With SevenNet-0 (machine-learned potential), we obtain for CoNi₂Si₆ (space group #164) a unit-cell volume of 118.8 Å³, a number of atoms in the cell of 9 and a volume per atom of 13.20 Å³. Calculations on BeSiSb₂ (space group #43) with DFT (r2SCAN) yield a volume of the conventional unit cell (Z = 8) of 790.0 Å³.